Simulation summary

BiSrCs (P4/nmm) / r2SCAN+rVV10 / nearest-neighbour Sr–Bi distance: 3.38 Å / nearest-neighbour Cs–Bi distance: 3.87 Å
Pd2Ni2TiZrHfAs4 (Pm), hole carriers / HSE06 + spin-orbit coupling / (S²σ/τ)_max at room temperature: 3.2 ×10¹⁰ W/(m K² s) / (S²σ/τ)_max at T = 600 K: 6.0 ×10¹⁰ W/(m K² s) / (S²σ/τ)_max at T = 900 K: 5.8 ×10¹⁰ W/(m K² s)
Ni4Cu3BiO12 (Im-3) / r2SCAN+U / imaginary part of the interband dielectric function at 0.5 eV: 26 / imaginary part of the interband dielectric function at 0.75 eV: 16 / imaginary part of the interband dielectric function at 1 eV: 14 / imaginary part of the interband dielectric function at 1.25 eV: 9.5 / imaginary part of the interband dielectric function at 1.5 eV: 8.3 / imaginary part of the interband dielectric function at 2 eV: 7.2
Nb2InBaN5 (Pna21) / r2SCAN+rVV10 / volumetric mass density: 5.43 g/cm3 / decomposition energy (negative if stable): 45 meV/atom / E_coh per atom: 5.67 eV per atom
Au2RhY (P4/mmm) / r2SCAN / lightness in the CIE L*a*b* color space: 80 / a* value: 5 / CIELAB yellow-blue coordinate b*: -2 / CIELAB chroma C*: 6
PaSc3Tl3Se8 (R-3m) / HSE06 / calculated bandgap energy: 1.40 eV
AuTi5N4 (R-3m) / r2SCAN / ρλ figure of merit along the worst transport axis: 23.6 ×10⁻¹⁶ Ω m²
P63mc CdBr2(0001) on Pnma BaCl2(001) / r2SCAN+rVV10 with HSE06 band edges / valence-band edge of the film above that of the substrate: -0.857 eV / conduction-band edge of the film above that of the substrate: -3.22 eV
Sc5Rh2In4 (Pbam), neutral In vacancy, site 4h at 0.2 0.57 0.5, In-rich / r2SCAN / formation energy before geometry optimization: 2.45 eV
CdCu2GeTe2S2 (C2), In_Cd defect / DD-RSH-CAM / charge-state transition level (+/0) referenced to the VBM: 1.35 eV / charge-state transition level (+/0) under the CBM: 0.00 eV
IrSbTe (P213), F on Te's site, in the growth that favours it most / r2SCAN with HSE06 band edges (remark: further charges may be stable) / formation energy in the +1 charge state with the Fermi level at the valence band maximum: 1.50 eV / formation energy in the 0 charge state with the Fermi level at the valence band maximum: 2.74 eV
amorphous Ta–Al–O (23.1 at.% Ta, 7.7 at.% Al and 69.2 at.% O) / r2SCAN+rVV10 (remark: a learned potential made the glass) / optical relative permittivity ε_opt: 3.82 / zero-frequency dielectric constant: 15.8
HgMgTe2 (I-42d), F_Te defect / HSE06 / charge-state transition level (+/-) referenced to the VBM: 1.34 eV / charge-state transition level (+/-) under the CBM: 0.29 eV
Ta4FeCo (I422) / SevenNet-0 (machine-learned potential) / min. optical phonon freq. at Γ (imag. as negative): 81.18 cm⁻¹
Na2Mg2(C2O4)3·2H2O (P21/c) / r2SCAN+rVV10 / elastic stiffness constant C46: 1.7 GPa
HPbSeBr (C2/m), H_i⁰ defect, relative to the pure elements, supercell of 24 atoms / rVV10 / energy of formation: 0.90 eV
film of NaInS2(10-14) on Mg2Ge(111) / r2SCAN+rVV10 / ideal work of separation: 0.78 J/m2 / shortest interatomic distance across the interface: 2.46 Å / potential step due to the interface dipole: 0.38 eV
AlGaY2N4 (C2/m), +0.5% [010] uniaxial strain / PET-OMAD-S (machine-learned potential) / mean atomic volume: 11.5 Å^3/atom
In3AuPt2La3 (P-62m) / WC / calculated bandgap energy: 0.00 eV
GdRu2P2 (I4/mmm) / r2SCAN / absorption cross section per particle volume (C_abs/V) for a small sphere immersed in water, 400 to 700 nm: 15 μm²/μm³ / absorption cross section per particle volume (C_abs/V) for a small sphere immersed in water, 700 to 1350 nm: 5.8 μm²/μm³
Pt2MgCaGe2 (P-3m1) / r2SCAN / DOS at the Fermi level: 0.37 per eV per atom
Rb3Ac2NpSe6 (C2/m) / r2SCAN+rVV10 / NV (300 K): 1.4e+20 cm⁻³ / energy offset ΔE to the next same-spin valence band: 0.07 eV / energy distance to the opposite-spin VBM: 1.37 eV
BaLa3Se4 (P63/mmc) / r2SCAN+rVV10 / DOS-weighted average of E − EF over occupied Se 4p states: -4.22 eV
Cu2MgSiSSe3 (Cm), +1.6% equibiaxial strain in (001), other strain components zero / r2SCAN / hole eff. mass (directional harmonic avg.): 0.515 m0 / energy relative to the unstrained structure: 5.127 meV/atom / average in-plane stress (tensile positive): 2.346 GPa